Simulation summary

Task: estimate the r²SCAN+rVV10 result for defect pyrochlore TlNbO3.
Answer: net magnetic moment 0.00 μB per formula unit

Q: What does r²SCAN+rVV10 give for BaS3 (space group No. 113)?
A: The net magnetic moment is 0.00 μB per formula unit.

Q: What does r²SCAN+rVV10 give for Cs3Cu2Cl5 (space group Pnma)?
A: The net magnetic moment is 0.00 μB per formula unit.

Q: What does DFT-r2SCAN give for YTi4N5 (space group R-3m)?
A: The net magnetic moment is 0.00 μB per formula unit.

Q: What does r²SCAN+U+rVV10 give for NiRuCl6 (space group R3)?
A: The net magnetic moment is 0.00 μB per formula unit.

Task: estimate the DFT-r2SCAN result for Pd7In5 (space group Immm).
Answer: net magnetic moment 0.00 μB per formula unit

Q: What does DFT-r2SCAN give for CeIr2 (space group Fd-3m)?
A: The net magnetic moment is 0.41 μB per formula unit.

Task: estimate the DFT-r2SCAN result for BeAs9 (space group No. 156).
Answer: net magnetic moment 0.00 μB per formula unit

Task: estimate the r²SCAN+rVV10 result for Ba2AuSb (space group No. 225).
Answer: net magnetic moment 0.00 μB per formula unit

Task: estimate the r²SCAN+rVV10 result for EuCl2 (space group No. 225).
Answer: net magnetic moment 7.00 μB per formula unit

Task: estimate the DFT-PBEsol result for Tc3Al (space group No. 194).
Answer: net magnetic moment 0.00 μB per formula unit

Task: estimate the DFT-r2SCAN result for Ra2LaCu2TaO8 (space group No. 123).
Answer: net magnetic moment 0.00 μB per formula unit

Q: What does PBE+U give for Ag3VO3 (space group I-43m)?
A: The net magnetic moment is 0.00 μB per formula unit.

Q: What does rev-vdW-DF2 give for Sb2TeSe2 (space group No. 8)?
A: The net magnetic moment is 0.00 μB per formula unit.

Task: estimate the r²SCAN+U result for Cs2Co2O5 (space group No. 41).
Answer: net magnetic moment 0.00 μB per formula unit

Q: What does DFT-HSE06 give for TlAg(SeO4)2 (space group No. 12)?
A: The net magnetic moment is 0.00 μB per formula unit.

Q: What does r²SCAN+U give for K2MnPdF6 (space group No. 14)?
A: The net magnetic moment is 3.0 μB per formula unit.

Task: estimate the DFT-r2SCAN result for Ti2Mn2GeAs (space group Pmc21).
Answer: net magnetic moment 4.84 μB per formula unit

Task: estimate the MS2 result for VCl3 (space group C2/m) (remark: another spin order may be lower).
Answer: net magnetic moment 2.0 μB per formula unit

Q: What does BEEF-vdW give for Mg2MnHf3Ir6 (space group No. 71) (remark: another spin order may be lower)?
A: The net magnetic moment is 4.89 μB per formula unit.

Task: estimate the r²SCAN+rVV10 result for Mn3Cr2S6 (space group No. 12).
Answer: net magnetic moment 0.00 μB per formula unit

Task: estimate the DFT-r2SCAN result for HfTaTc (space group No. 107).
Answer: net magnetic moment 0.00 μB per formula unit

Task: estimate the DFT-r2SCAN result for Rh2VAl (space group P4/mmm).
Answer: net magnetic moment 0.00 μB per formula unit

Q: What does DFT-r2SCAN give for LuPaPt2 (space group Amm2)?
A: The net magnetic moment is 0.00 μB per formula unit.